When Al2As3BiIn2 (space group Pmm2) is calculated with HSE, the calculated Eg (direct) is 0.320 eV.
When CsHI2 (space group I4/mcm) ([100] axis strained uniaxially by -1%) is calculated with LDA, the calculated Eg (direct) is 3.691 eV.